First-principles data

Within r2SCAN+rVV10, orthorhombic Ba$_{2}$ZnSe$_{3}$ (No. 62) is found to have a formation energy per atom of -1.89 eV per atom. orthorhombic RbCuBeSe$_{2}$ (No. 67) was studied in r2SCAN, where its formation energy per atom equals -0.84 eV per atom. Within r2SCAN, orthorhombic Zr$_{2}$NbC$_{3}$ (No. 62) is found to have a formation energy per atom of -0.89 eV per atom. Within HSE06, pyrite-type zinc diselenide (remark: doubtful: it includes the strain energy of another functional's geometry) is found to have a formation energy per atom of -0.44 eV per atom. Within r2SCAN, Sc2V4Ga3N3 (C2/c) is found to have a formation energy per atom of -1.10 eV per atom. Within r2SCAN, orthorhombic La$_{2}$Co$_{2}$Ga (No. 71) is found to have a formation energy per atom of -0.20 eV per atom. BaIrAl (P4/nmm) was studied in r2SCAN, where its formation energy per atom equals -0.59 eV per atom. tetragonal TaCuPtPd (No. 119) was studied in HSE06, where its formation energy per atom equals -0.46 eV per atom. Within PBEsol, tetragonal TaNbPd (No. 127) ((1,1) superlattice) is found to have a formation energy per atom of -0.10 eV per atom. cubic VIr (No. 221) was studied in HSE06, where its formation energy per atom equals -0.50 eV per atom. tetragonal YScCdAg (No. 99) was studied in HSE06 (remark: doubtful: it includes the strain energy of another functional's geometry), where its formation energy per atom equals -0.34 eV per atom. Within TM, rhombohedral PbHg$_{2}$ZnTe$_{4}$ (No. 160) (remark: doubtful: it includes the strain energy of another functional's geometry) is found to have a formation energy per atom of -0.10 eV per atom. tetragonal WAsBi (No. 139) was studied in rev-vdW-DF2, where its formation energy per atom equals 0.14 eV per atom. orthorhombic RTP (RbTiO(PO$_{4}$)) (No. 33) was studied in optB86b-vdW, where its formation energy per atom equals -2.76 eV per atom. Within r2SCAN+rVV10, monoclinic CsLiBaBr$_{4}$ (No. 11) is found to have a formation energy per atom of -2.16 eV per atom. NaPu2F8 (P-1) was studied in r2SCAN, where its formation energy per atom equals -3.87 eV per atom. triclinic Cu$_{2}$NiIrO$_{6}$ (No. 1) was studied in r2SCAN+U, where its formation energy per atom equals -0.82 eV per atom. trigonal ordered Sn$_{0.375}$Ge$_{0.3125}$Si$_{0.3125}$ (No. 156) was studied in TPSS (remark: doubtful: it includes the strain energy of another functional's geometry), where its formation energy per atom equals 0.12 eV per atom. Within PBEsol, tetragonal AgGa$_{2}$SbTe$_{2}$ (No. 119) is found to have a formation energy per atom of -0.17 eV per atom. Within r2SCAN+rVV10, monoclinic K$_{3}$La$_{2}$SmTe$_{6}$ (No. 12) is found to have a formation energy per atom of -1.72 eV per atom. Within r2SCAN, the random-alloy phase of Ni$_{1-x}$Ir$_{x}$ (x = 0.254) (No. 225) is found to have a formation energy per atom of 0.02 eV per atom. cubic BeCu$_{3}$S$_{4}$ (No. 215) was studied in N12, where its formation energy per atom equals -0.28 eV per atom. rhombohedral TiTaAuC (No. 160) was studied in r2SCAN, where its formation energy per atom equals -0.62 eV per atom. Within HSE06, Hg3Se2Br2 (C2/m) is found to have a formation energy per atom of -0.48 eV per atom.